First-principles data

formula, symmetry, method, result
tetragonal NbV5Mo2, I4/mmm, r2SCAN, distance to the convex hull 63 meV atom⁻¹; cohesive energy (E_coh) 5.17 eV/atom; DOS at EF 1.01 per eV per atom; Sommerfeld constant without mass enhancement 19.12 mJ/(mol K²); D_calc 7.74 g/cc
orthorhombic YCu2Zn5, Immm, r2SCAN, distance to the convex hull 80 meV atom⁻¹; cohesive energy (E_coh) 2.64 eV/atom; DOS at EF 0.39 per eV per atom; Sommerfeld constant without mass enhancement 7.36 mJ/(mol K²); D_calc 7.12 g/cc
orthorhombic La2FeGe4, Amm2, r2SCAN, distance to the convex hull 40 meV atom⁻¹; cohesive energy (E_coh) 4.63 eV/atom; DOS at EF 0.44 per eV per atom; Sommerfeld constant without mass enhancement 7.35 mJ/(mol K²); D_calc 6.62 g/cc
Rh3In2S2 shandite, -, r2SCAN, distance to the convex hull 0.0 meV atom⁻¹; cohesive energy (E_coh) 4.48 eV/atom; DOS at EF 0.46 per eV per atom; Sommerfeld constant without mass enhancement 7.56 mJ/(mol K²); D_calc 8.03 g/cc
monoclinic ZnGaAl3, P21/m, r2SCAN, distance to the convex hull 94 meV atom⁻¹; cohesive energy (E_coh) 2.92 eV/atom; DOS at EF 0.37 per eV per atom; Sommerfeld constant without mass enhancement 4.35 mJ/(mol K²); D_calc 4.38 g/cc
orthorhombic Zr2Ni2Ga, Immm, r2SCAN, distance to the convex hull 40 meV atom⁻¹; cohesive energy (E_coh) 5.26 eV/atom; DOS at EF 0.70 per eV per atom; Sommerfeld constant without mass enhancement 8.30 mJ/(mol K²); D_calc 7.69 g/cc
orthorhombic Cu6Au5Si, Immm, r2SCAN, distance to the convex hull 34 meV atom⁻¹; cohesive energy (E_coh) 3.79 eV/atom; DOS at EF 0.26 per eV per atom; Sommerfeld constant without mass enhancement 7.4 mJ/(mol K²); D_calc 13.6 g/cc; ΔEf with SOC -0.032 eV/atom
orthorhombic Ba2HgBiAs, Cmc21, r2SCAN+rVV10, distance to the convex hull 10 meV atom⁻¹; cohesive energy (E_coh) 3.16 eV/atom; DOS at EF 0.012 per eV per atom; Sommerfeld constant without mass enhancement 0.15 mJ/(mol K²); D_calc 7.14 g/cc; ΔEf with SOC -1.018 eV/atom